Mg₂NbPd₉ in No. 123 by DFT (r2SCAN) -> elastic stiffness C11 209 GPa, elastic stiffness C12 146 GPa, elastic stiffness C13 131 GPa, elastic stiffness C33 199 GPa, elastic stiffness C44 87.6 GPa, elastic stiffness C66 92.1 GPa
CrF₄ in No. 15 by r2SCAN+U+rVV10 -> elastic stiffness C46 -0.1 GPa